BaCaMg (space group #129)
functional: r2SCAN
enthalpy of formation: 0.0 eV per atom

CsBa2Ta3O10 (space group P4/mmm), Sr on Cs's site
functional: HSE06
(+/0) CTL above the VBM: 3.38 eV
(+/0) CTL below the CBM: 0.00 eV

TlRhO₃ (space group #62)
functional: r2SCAN
crystal density: 10.10 g/cm^3
E_compound − E_competing phases: 58 meV atom⁻¹
atomization energy per atom: 4.03 eV per atom
electronic density of states at the Fermi level N(EF): 0.06 per eV per atom

Ca₃GaAs₃ (space group #62)
functional: r²SCAN shifted to the HSE06 gap
real part of the refractive index for E ∥ a at 589 nm: 3.49
refractive index at 589 nm for light polarized along b: 3.44
nc(589 nm): 3.61